DFT results

According to r2SCAN, TiPdO₄ (space group Cmmm) (at 300 K) has a 50% quantile of the κ_L-weighted phonon frequency distribution for a 100 nm grain size of 150 cm^-1 and a 90% quantile of the κ_L-weighted phonon frequency distribution for a 100 nm grain size of 304 cm^-1. At the r2SCAN level, Ca₄Si₂O₇F₂ (space group P2₁/c) (at 300 K) shows a 50% quantile of the κ_L-weighted phonon frequency distribution for a 100 nm grain size of 63 cm^-1 and a 90% quantile of the κ_L-weighted phonon frequency distribution for a 100 nm grain size of 357 cm^-1. According to r2SCAN+rVV10, Y₂BaS₄ (space group Cmcm) (at 600 K) has a 50% quantile of the κ_L-weighted phonon frequency distribution for a 100 nm grain size of 59 cm^-1 and a 90% quantile of the κ_L-weighted phonon frequency distribution for a 100 nm grain size of 167 cm^-1. At the r2SCAN+U level, CrGaSbO₆ (space group P4₂nm) (at 600 K) shows a 50% quantile of the κ_L-weighted phonon frequency distribution for a 100 nm grain size of 111 cm^-1 and a 90% quantile of the κ_L-weighted phonon frequency distribution for a 100 nm grain size of 273 cm^-1. According to r2SCAN, double perovskite TaInCa₂O₆ (at 600 K) has a 50% quantile of the κ_L-weighted phonon frequency distribution for a 100 nm grain size of 75 cm^-1 and a 90% quantile of the κ_L-weighted phonon frequency distribution for a 100 nm grain size of 298 cm^-1. At the r2SCAN+rVV10 level, SnSb4Te7 (space group P-3m1) (at 300 K) shows a 50% quantile of the κ_L-weighted phonon frequency distribution for a 100 nm grain size of 41 cm^-1 and a 90% quantile of the κ_L-weighted phonon frequency distribution for a 100 nm grain size of 114 cm^-1. At the r2SCAN level, barium aluminum borate difluoride (space group P6₃/m) (at 600 K) shows a 50% quantile of the κ_L-weighted phonon frequency distribution for a 100 nm grain size of 79 cm^-1 and a 90% quantile of the κ_L-weighted phonon frequency distribution for a 100 nm grain size of 465 cm^-1. At the r2SCAN level, Hf₅Si₄ (space group P4₁2₁2) (at 300 K) shows a 50% quantile of the κ_L-weighted phonon frequency distribution for a 100 nm grain size of 62 cm^-1 and a 90% quantile of the κ_L-weighted phonon frequency distribution for a 100 nm grain size of 92 cm^-1. According to r2SCAN+rVV10, potassium calcium bromide (space group Pnma) (at 300 K) has a 50% quantile of the κ_L-weighted phonon frequency distribution for a 100 nm grain size of 50 cm^-1 and a 90% quantile of the κ_L-weighted phonon frequency distribution for a 100 nm grain size of 139 cm^-1. According to r2SCAN+U, MnCuTeO₆ (space group P4₂nm) (at 300 K) has a 50% quantile of the κ_L-weighted phonon frequency distribution for a 100 nm grain size of 117 cm^-1 and a 90% quantile of the κ_L-weighted phonon frequency distribution for a 100 nm grain size of 251 cm^-1. At the r2SCAN level, MoWBa₂O₈ (space group I-4) (at 600 K) shows a 50% quantile of the κ_L-weighted phonon frequency distribution for a 100 nm grain size of 47 cm^-1 and a 90% quantile of the κ_L-weighted phonon frequency distribution for a 100 nm grain size of 291 cm^-1. At the r2SCAN level, lithium beryllium silicate (space group C222₁) (at 600 K) shows a 50% quantile of the κ_L-weighted phonon frequency distribution for a 100 nm grain size of 113 cm^-1 and a 90% quantile of the κ_L-weighted phonon frequency distribution for a 100 nm grain size of 343 cm^-1. According to r2SCAN+U, CaNiGe2O6 (space group C2/c) (at 600 K) has a 50% quantile of the κ_L-weighted phonon frequency distribution for a 100 nm grain size of 83 cm^-1 and a 90% quantile of the κ_L-weighted phonon frequency distribution for a 100 nm grain size of 240 cm^-1. At the r2SCAN level, Nb₂PdO₆ (space group C2/c) (at 600 K) shows a 50% quantile of the κ_L-weighted phonon frequency distribution for a 100 nm grain size of 78 cm^-1 and a 90% quantile of the κ_L-weighted phonon frequency distribution for a 100 nm grain size of 335 cm^-1. According to r2SCAN, half-Heusler BiPdHo (at 600 K) has a 50% quantile of the κ_L-weighted phonon frequency distribution for a 100 nm grain size of 62 cm^-1 and a 90% quantile of the κ_L-weighted phonon frequency distribution for a 100 nm grain size of 111 cm^-1. According to r2SCAN, Cu₆GeWS₈ (space group P6₃mc) (at 300 K) has a 50% quantile of the κ_L-weighted phonon frequency distribution for a 100 nm grain size of 43 cm^-1 and a 90% quantile of the κ_L-weighted phonon frequency distribution for a 100 nm grain size of 64 cm^-1.